Computed values

YbGa₄ in C2/m; DFT-r2SCAN (remark: without LO-TO splitting); ω_max(Γ) 260 cm^-1
Sb₂S₃ (antimony trisulfide) in P1̄, chlorine-for-sulfur substitution (ClS), site 2i at 0.06 0.09 0.38, in the growth that favours it most; r2SCAN+rVV10 with HSE06 band edges (remark: further charges may be stable); formation energy for E_F in the middle of the band gap 0.79 eV
Pt₂B in R3̄m; rev-vdW-DF2; volume 13 Å^3/atom
KNaPuBr₆ in P3̄1c; r2SCAN+rVV10; theoretical bandgap 1.0 eV